Computed values

| compound | space group | functional | largest local spin moment inside an integration sphere [μ_B] | average spin splitting within 1 eV below the valence band maximum [eV] | mean spin splitting ⟨ΔEs⟩ of the empty bands (lowest 1 eV) [eV] | energy of the lowest competing magnetic order relative to the lowest altermagnetic order [meV per magnetic atom] |
|---|---|---|---|---|---|---|
| Na2MnCl4 | Pbam, orthorhombic | r²SCAN+U | 4.49 | 0.003 | 0.002 | 0.0 |